Calculated properties

We ran r2SCAN+U on SrGaWO5 [C2/c] and found that its antiferromagnetic ordering temperature is 25 K, its mean-field ordering temperature is 75 K, its Weiss constant θ is 63 K, its width of the magnon spectrum is 78 meV, its maximum magnon propagation speed is 5.5 km s⁻¹ and its lowest magnon velocity is 1.5 km s⁻¹.
When apatite-type Ba5FMn3O12 is calculated with r2SCAN+U, the m* of holes parallel to the (001) plane is 16 m₀ and the hole mass parallel to the c-axis is 3.8 m₀.
We ran HSE06 on Ge2ClF4 [P1] and found that its computed band gap E_g is 5.05 eV.
We ran r2SCAN on CuPd2PtO6 [Cmmm] (remark: metallic, and in good metals electrons carry most of the heat) and found that its K/G is 4.04, its v_l is 5.59 km s⁻¹, its transverse acoustic velocity is 2.41 km s⁻¹, its v_m is 2.72 km s⁻¹, its Debye temp. is 365 K and its κ_ph,min is 1.2 W/(m·K).
We ran HSE06 with spin–orbit coupling on electrons in LuBiO3 [R3c] and found that its (S²σ/τ)_max at T = 300 K is 9.5 ×10¹⁰ W/(m K² s), its (S²σ/τ)_max at T = 600 K is 24 ×10¹⁰ W/(m K² s) and its (S²σ/τ)_max at T = 900 K is 33 ×10¹⁰ W/(m K² s).
We ran r2SCAN on MgYZn5 [Pnma] and found that its Zn–Zn nearest-neighbor distance is 2.49 Å, its shortest Mg–Zn bond length is 2.74 Å and its shortest Y–Zn bond length is 2.99 Å.
We ran r2SCAN+rVV10 on Mg2MnTe3 [Cc] and found that its C46 is -4.8 GPa.
When Li4NiO8Pd3 [C2/m] is calculated with r2SCAN+U, the DOS effective mass m_d* of the conduction band is 0.70 m₀, the N_C (300 K) is 1.5e+19 cm⁻³, the energy difference from the first conduction band to the next with the same spin is 0.13 eV, the effective hole mass is 2.3 m₀, the hole density-of-states effective mass is 3.3 m₀ and the effective density of states for holes at T = 300 K is 1.5e+20 cm⁻³.
We ran r2SCAN on Ge5Sr3 [P-62m] and found that its R(450 nm) is 47 %, its R(550 nm) is 41 %, its R(633 nm) is 43 % and its R(650 nm) is 42 %.
When BiCa2MnO6 [Cmc21] is calculated with r2SCAN+U, the constant-volume specific heat (Cv, 298 K) is 0.448 J/g·K.
We ran r2SCAN+rVV10 on the 121Sb Mössbauer spectrum of Sr2NiSb2 [C2/m] and found that its average isomer shift relative to InSb is 1.09 mm/s.
When tetragonal IrO2(100) grown on tetragonal GeO2(110), fit 3 is calculated with r2SCAN+rVV10, the shortest nearest-neighbor distance across the interface is 2.22 Å and the interface dipole barrier is 0.338 eV.
We ran r2SCAN+U+rVV10 on C16H20MnN2O18 [P-1] and found that its computed band gap E_g is 0.98 eV.
When AcO8RbS2 [P-1] is calculated with r2SCAN, the computed minimum direct band gap with spin-orbit coupling is 6.67 eV.
We ran r2SCAN on BaCu2GaGe [P4/nmm] and found that its magnitude of the Ga quadrupole coupling constant is 11.2 MHz, its maximum gallium nuclear quadrupole resonance (NQR) frequency is 5.62 MHz, its principal EFG component V_zz at the Ge site is 5.07 ×10²¹ V/m², its η_Q(Ge) is 0.00, its magnitude of the Ge quadrupole coupling constant is 24.0 MHz and its maximum germanium nuclear quadrupole resonance (NQR) frequency is 4.00 MHz.
When C9H12N4S [P-1] is calculated with r2SCAN+rVV10, the principal EFG component V_zz at the S site is 21.3 ×10²¹ V/m², the η_Q(S) is 0.77, the magnitude of the S quadrupole coupling constant is 35.8 MHz and the maximum sulfur nuclear quadrupole resonance (NQR) frequency is 19.6 MHz.
We ran r2SCAN+rVV10 on Bi2Ni3Te2 [C2/m] and found that its 5s orbital population per Te atom (occupied states) is 1.9, its band center ε_5s − E_F of occupied Te states is -11.91 eV, its 5p orbital population per Te atom (occupied states) is 4.3 and its band center ε_5p − E_F of occupied Te states is -3.70 eV.
We ran r2SCAN on Ga2La5Ru [Pbam] and found that its colour parameter L* is 80, its redness (a*) is 0.00, its CIELAB b* (+ yellow, − blue) is 2 and its CIE 1976 a,b chroma is 2.
We ran r2SCAN+U on AgF5Fe [C2/c] and found that its ΔH_f is -2.06 eV per atom.
We ran HSE06 on BaF6MnNa2 [R3] and found that its max abs(m) in Mn atomic spheres is 4.29 μB.
When Bi6GeSe10 [R-3m] is calculated with HSE06 with spin–orbit coupling, the S (undoped, τ ∝ 1/DOS, 300 K) is -188 μV/K, the S (undoped, τ ∝ 1/DOS, 600 K) is -149 μV/K and the S (undoped, τ ∝ 1/DOS, 900 K) is -120 μV/K.
We ran PBEsol with spin–orbit coupling on GeIr2Mg4Si [P-6m2] and found that its maximum phonon energy is 49 meV.
When Al3GaMo4Zr4 [Amm2] is calculated with r2SCAN, the density of electronic states g(E) within roughly 0.4 eV on either side of the Fermi level is 0.503 states/eV per atom, the arithmetic mean of the Voigt and Reuss shear moduli is 51.69 GPa, the Young's modulus (Voigt–Reuss–Hill average) is 139.3 GPa, the Poisson's ratio (Hill) is 0.347, the polycrystalline longitudinal elastic wave velocity v_l is 5.667 km s⁻¹ and the shear sound speed (polycrystalline) is 2.742 km s⁻¹.
We ran r2SCAN on the (10-14) surface of FeGa2Ni15Sb2 [R-3m] and found that its specific surface energy is 1.79 J/m^2.